Simulation summary

According to r2SCAN meta-GGA, the (221) surface of LiMnAl2 [Fm-3m] (remark: perhaps lowered by a distortion) has a surface energy of 1.26 J/m2.